C₁₂H₁₄N₂O₈S₂ [P2₁/c]
functional: r²SCAN+rVV10
number of 2p electrons per nitrogen atom in filled states: 3.1
centroid of the occupied N 2p PDOS (E_VBM = 0): -6.44 eV
number of 3p electrons per sulfur atom in filled states: 1.3
centroid of the occupied S 3p PDOS (E_VBM = 0): -5.74 eV